Computed values

Calculations on Ba2CaSe3 [P-3m1, #164] with DFT (PBEsol) yield a unit cell volume of 190.1 Å³ and a number of formula units Z of 1.

With r2SCAN+U+rVV10, we obtain for tungsten trifluoride (WF3) [C2/m, #12] a cell volume V of 215.8 Å³, a number of formula units Z of 4 and a volume per atom of 13.49 Å³.

With optB88-vdW, we obtain for BaMgPtGe2 [I-4m2, #119] a volume of the unit cell (Z = 2) of 226.8 Å³.

With r2SCAN+D3(BJ)-ATM, we obtain for C4H11NO2S [Pmn21, #31] a unit cell volume of 325.4 Å³ and a number of formula units Z of 2.